compound & space group & functional & remark & conventional cell volume (8 atoms) [Å³] \\
\hline
Zn$_2$Cr$_4$CAs & #164 & HSE06 & doubtful & 120.4 \\
NaTaCl6 & P312 & r2SCAN & - & 214.6 \\